compound  symmetry  functional  result
Zr2TaSi2  P4/mbm, tetragonal  PET-OMAD-S (machine-learned potential)  volume of the conventional unit cell (10 atoms) 172.2 Å³
Pt3Al4  C2/m  GGA-PBEsol  volume of the conventional unit cell (14 atoms) 215.6 Å³
LiTl4F5  I4/m, tetragonal  r²SCAN  volume of the conventional unit cell 364.2 Å³; number of formula units Z 2
Li3Tl5Ag2O10  C2/m, monoclinic  r²SCAN  volume of the conventional unit cell (40 atoms) 520.0 Å³
CaYIr  F-43m, cubic  PET-MAD-S 1.6+D3(BJ) (machine-learned potential)  volume of the conventional unit cell 305.9 Å³; number of atoms in the cell 12
KNaPo2  P6_3/mmc, hexagonal  r2SCAN+rVV10  volume of the conventional unit cell 316.2 Å³; number of formula units Z 2
Al2HfO5  P2/m, monoclinic  r²SCAN  volume of the conventional unit cell (8 atoms) 106.6 Å³
HgZn  P2_13, cubic  r²SCAN  volume of the conventional unit cell 153.8 Å³; number of formula units Z 4; volume per atom 19.22 Å³